Calculated properties

## CaCu2O4 (space group Pmna), at 600 K
r²SCAN results
median phonon MFP for thermal transport: 11 nm
median group speed of heat-conducting phonon modes: 3.1 km/s
τ_median of heat-conducting phonons: 3.8 ps

## Zr2Ru5GaSi2 (space group P4/mbm)
r²SCAN results
Zr 4d partial density of states at the Fermi level per eV per Zr atom: 0.31
Ru 4d partial density of states at the Fermi level per eV per Ru atom: 0.41
Ga 4s partial density of states at the Fermi level per eV per Ga atom: 0.012
Ga 4p partial density of states at the Fermi level per eV per Ga atom: 0.095
Si 3p partial density of states at the Fermi level per eV per Si atom: 0.10

## RhPt3Cu2 (space group P4/mmm)
r²SCAN results
MFA critical temperature Tc: 505 K
Curie–Weiss temperature: 455 K
spin-wave bandwidth: 705 meV

## ordered Sr0.75Ca0.25S (space group Cmmm), negative charge carriers (e⁻)
r2SCAN + spin-orbit coupling results
S (300 K, doping 1e+18 cm⁻³): -499 μV K⁻¹
S (300 K, doping 1e+19 cm⁻³): -303 μV K⁻¹
S (300 K, doping 1e+20 cm⁻³): -128 μV K⁻¹
S (300 K, doping 1e+21 cm⁻³): -33 μV K⁻¹

## NbMo2O6 (space group P42nm)
r2SCAN+U results
energy separation to the next valence band of the same spin: 0.57 eV

## Ba2In2O5 (space group Ima2), interstitial H, in the growth that favours it most
r2SCAN with HSE06 band edges results
defect formation energy of the +1 charge state for EF at the valence band edge: -0.93 eV
defect formation energy of the -1 charge state for EF at the valence band edge: 3.01 eV

## Ba2HgO2Br2 (space group C2/m)
r2SCAN+rVV10 results
elastic constant C44: 20.1 GPa
elastic constant C55: 18.6 GPa
elastic constant C66: 12.4 GPa
elastic constant C15: -1.4 GPa
elastic constant C25: 3.8 GPa
elastic constant C35: -1.5 GPa

## Sr2FePdO6 (space group R-3), at 300 K
r2SCAN+U results
remark: These force constants put the top of the spectrum at 605 cm⁻¹, where frozen waves give 657, so the fit is doubtful; metallic, and in good metals electrons carry most of the heat; the lattice part leaves out scattering by electrons, so may be too high
a-axis lattice thermal conductivity: 1.5 W/(m·K)
lattice contribution to the b-axis thermal conductivity: 1.5 W/(m·K)
κph ∥ c: 1.7 W/(m·K)

## PdAu6In (space group P-6m2)
r²SCAN results
average interband dielectric loss factor ε″ over the 800–2500 nm band: 34

## AlB3P3As (space group Pm)
SevenNet-l3i5 (machine-learned potential) results
wavenumber of the lowest-lying optical phonon at the Brillouin zone centre (negative if imaginary): 112.7 cm-1

## cubic NaCl(100)/tetragonal Rb2HgO2(001) junction
r2SCAN+rVV10 results
separation work: 0.299 J/m^2
smallest cross-interface atomic separation: 3.15 Å
interface dipole potential: 1.12 eV

## SnGe7Se4Te4 (space group Pm)
rev-vdW-DF2 results
remark: doubtful: the gap is so narrow that the bands may be inverted
directional harmonic mean hole mass ⟨1/mh*⟩⁻¹: 0.314 mₑ

## BiSbS (space group P4/nmm)
r2SCAN+rVV10 results
volume: 25.8 A^3/atom

## NiAu2Zn (space group P4mm)
HSE06 results
computed band gap: 0.00 eV

## K2U3SnS8 (space group R3m)
r2SCAN+rVV10 results
energy above the hull (EAH): 89 meV/atom
cohesive energy: 4.93 eV atom⁻¹
theoretical density: 4.49 g cm⁻³
spin-orbit-corrected formation energy per atom: -1.506 eV atom⁻¹

## gugiaite (Ca2BeSi2O7), at 300 K
r²SCAN results
median phonon MFP for thermal transport: 18 nm
median group speed of heat-conducting phonon modes: 3.9 km/s
τ_median of heat-conducting phonons: 3.9 ps